1. B3 AlP, conduction-band electrons: PBEsol on HSE06 bands (remark: The power factor isn't converged with the carriers' mesh of wavevectors) multivalley density of states effective mass (300 K) 0.74 mₑ, effective density of states N_eff at 300 K 1.6 ×10¹⁹ per cm³, calculated Seebeck coefficient S at 300 K and 1 × 10¹⁸ cm⁻³ -400 uV/K, modeled maximum power factor at 300 K 38 μW/(cm K²), electronic dielectric constant 7.30, total dielectric constant (electronic + ionic) 9.5